Computed values

Zn₃S₂Te [I4̄m2]; DFT-PBE; cell volume V (12 atoms) 276.5 Å³
MgLuCu2 [Amm2]; DFT-r2SCAN; unit cell volume 146.1 Å³; number of formula units Z 2; volume per atom 18.26 Å³